We ran r2SCAN on Sc3Rh2Sn intermetallic (P4/mmm) and found that its interband contribution to ε_2 at 0.5 eV is 36, its interband contribution to ε_2 at 0.75 eV is 57, its interband contribution to ε_2 at 1 eV is 47, its interband contribution to ε_2 at 1.25 eV is 32, its interband contribution to ε_2 at 1.5 eV is 22 and its interband contribution to ε_2 at 2 eV is 18.

We ran r2SCAN on Pd5Cd intermetallic (Cmmm) and found that its interband contribution to ε_2 at 3 eV is 9.6 and its interband contribution to ε_2 at 5 eV is 5.1.

When Fe2Ni9Al intermetallic (P4/mmm) is calculated with r2SCAN, the interband contribution to ε_2 at 3 eV is 14 and the interband contribution to ε_2 at 5 eV is 5.4.

We ran r2SCAN on yttrium hafnium arsenide (Y2HfAs3) (I4/mmm) and found that its interband contribution to ε_2 at 3 eV is 11 and its interband contribution to ε_2 at 5 eV is 9.6.

We ran r2SCAN on platinum tin germanide (Pt7SnGe2) (I4/mmm) and found that its interband contribution to ε_2 at 0.5 eV is 42, its interband contribution to ε_2 at 0.75 eV is 38, its interband contribution to ε_2 at 1 eV is 34, its interband contribution to ε_2 at 1.25 eV is 29, its interband contribution to ε_2 at 1.5 eV is 32 and its interband contribution to ε_2 at 2 eV is 25.

When MgCo2B2 (Fddd) is calculated with r2SCAN, the interband contribution to ε_2 at 3 eV is 13 and the interband contribution to ε_2 at 5 eV is 8.0.